First-principles data

We ran PET-OMAD-S (machine-learned potential) on hexagonal Cu1 Pd1 (P-6m2) and found that its volume of the conventional unit cell (2 atoms) is 26.27 Å³.
We ran DFT (r2SCAN) on BaLaPd6 (P4/mmm) and found that its volume of the conventional unit cell is 154.1 Å³ and its number of formula units Z is 1.
When tetragonal Er1 O4 V1 (I41/amd) is calculated with RPBE, the volume of the conventional unit cell is 328.8 Å³, the number of formula units Z is 4 and the volume per atom is 13.70 Å³.
We ran r2SCAN+U on tetragonal Br4 Cl2 Fe4 O10 Pb1 Sr6 (P-4m2) and found that its volume of the conventional unit cell (Z = 1) is 531.1 Å³.
We ran DFT-PBEsol on OsAl (Pm-3m) and found that its volume of the conventional unit cell is 26.80 Å³ and its number of atoms in the cell is 2.
We ran DFT (LDA) on orthorhombic Cd1 O4 Sn3 (Amm2) and found that its volume of the conventional unit cell is 262.0 Å³ and its number of formula units Z is 2.
When orthorhombic Ge3 Pd2 Pt4 (Amm2) is calculated with PET-OMat-S (machine-learned potential), the volume of the conventional unit cell is 284.5 Å³ and the number of formula units Z is 2.
We ran PBE+D3(BJ) on Ru3Ni2Ge2Si3 (Cmmm) and found that its volume of the conventional unit cell is 248.9 Å³, its number of formula units Z is 2 and its volume per atom is 12.44 Å³.
We ran SevenNet-l3i5 (machine-learned potential) on orthorhombic Ba1 O6 Pb1 Zr2 (Amm2) and found that its volume of the conventional unit cell (Z = 2) is 306.8 Å³.
When monoclinic Lu2 Mo1 O6 (C2/c) is calculated with hybrid DFT (HSE06), the volume of the conventional unit cell is 884.9 Å³ and the number of atoms in the cell is 72.
We ran DFT (r2SCAN) on hexagonal As2 Ca1 Sr1 (P63/mmc) and found that its volume of the conventional unit cell is 230.2 Å³ and its number of formula units Z is 2.
When orthorhombic In2 N1 Sb1 (Pmn21) is calculated with DFT-PBE, the volume of the conventional unit cell is 186.1 Å³ and the number of atoms in the cell is 8.
When Ruddlesden–Popper Sr3Ti2O7 (I4/mmm) is calculated with r2SCAN+U, the volume of the conventional unit cell is 310.6 Å³ and the number of atoms in the cell is 24.
When monoclinic Mg5 Pb1 Se6 (C2/m) is calculated with DFT-PBEsol, the volume of the conventional unit cell (Z = 2) is 521.4 Å³.
When Cr2NiAu3Pd2 (Fmmm) is calculated with DFT-PBEsol, the volume of the conventional unit cell is 472.4 Å³ and the number of atoms in the cell is 32.
When orthorhombic As1 P1 Ta2 (Imm2) is calculated with MACE-MPA-0 (machine-learned potential), the volume of the conventional unit cell is 132.0 Å³ and the number of formula units Z is 2.
We ran SCAN+rVV10 on SiH4 (C2/c) and found that its volume of the conventional unit cell is 238.5 Å³, its number of formula units Z is 4 and its volume per atom is 11.93 Å³.
We ran hybrid DFT (HSE06) on ScInTeS5 (P1) and found that its volume of the conventional unit cell is 235.1 Å³ and its number of atoms in the cell is 8.
When triclinic Al3 As4 Ga1 Mg4 O4 (P1) is calculated with DFT (LDA), the volume of the conventional unit cell is 261.4 Å³ and the number of formula units Z is 1.
We ran DFT-PBEsol on orthorhombic ordered Zn0.25Mg0.75Se0.25Te0.25S0.5 (Pmm2) and found that its volume of the conventional unit cell (8 atoms) is 198.3 Å³.
When tetragonal Ge3 Se1 Th4 (I4/mmm) is calculated with r2SCAN+rVV10, the volume of the conventional unit cell is 441.1 Å³, the number of atoms in the cell is 16 and the volume per atom is 27.57 Å³.
We ran r2SCAN+SOC on In2Ga2As3Sb (Amm2) and found that its volume of the conventional unit cell is 433.7 Å³ and its number of atoms in the cell is 16.
We ran r2SCAN+rVV10 on orthorhombic N4 Sc3 Zr1 (Cmmm) and found that its volume of the conventional unit cell is 183.4 Å³ and its number of atoms in the cell is 16.
We ran DFT-PBEsol on rhombohedral Ag1 Mg1 (R-3m) and found that its volume of the conventional unit cell (hexagonal axes) is 108.5 Å³ and its number of formula units Z is 3.
We ran DFT (r2SCAN) on tetragonal Cu1 Pd1 Sn4 (P4/mmm) and found that its volume of the conventional unit cell (Z = 1) is 134.5 Å³.
When orthorhombic Ag2 In1 (Cmcm) is calculated with DFT-PBEsol, the volume of the conventional unit cell (12 atoms) is 219.5 Å³ and the volume per atom is 18.29 Å³.
We ran DFT (r2SCAN) on Nb3In (Cmcm) and found that its volume of the conventional unit cell is 299.8 Å³ and its number of atoms in the cell is 16.
When triclinic C20H14N2O8 (P-1) is calculated with r2SCAN+D3(BJ), the volume of the conventional unit cell (44 atoms) is 413.6 Å³.
We ran DFT (r2SCAN) on monoclinic Ag1 Au1 In2 Zr8 (C2/m) and found that its volume of the conventional unit cell (Z = 2) is 520.2 Å³ and its volume per atom is 21.67 Å³.
We ran DFT (r2SCAN) on triclinic ordered Sc0.5Ga0.5N (P1) and found that its volume of the conventional unit cell is 154.5 Å³ and its number of atoms in the cell is 12.
When orthorhombic Mo1 Se3 (Cmcm) is calculated with rVV10, the volume of the conventional unit cell is 407.1 Å³ and the number of atoms in the cell is 16.
When CeSmAl2O6 (Pmc21) is calculated with DFT-PBE, the volume of the conventional unit cell (Z = 2) is 217.6 Å³.